{"compound": "uranium ruthenium nitride U2RuN2", "space_group": "I4/mmm, tetragonal", "method": "r²SCAN", "unit cell volume (Z = 2) [Å³]": 146.9}
{"compound": "WMo2", "space_group": "Fmmm", "method": "r²SCAN", "conventional cell volume [Å³]": 189.7, "number of atoms in the cell": 12}
{"compound": "barium titanium tin oxide BaTi2SnO6", "space_group": "P4/mmm, tetragonal", "method": "r²SCAN", "volume of the conventional unit cell (Z = 1) [Å³]": 124.1, "volume per atom [Å³]": 12.41}
{"compound": "hafnium tungsten nitride HfWN2", "space_group": "P4/mmm, tetragonal", "method": "GGA-PBEsol", "unit cell volume (4 atoms) [Å³]": 42.71}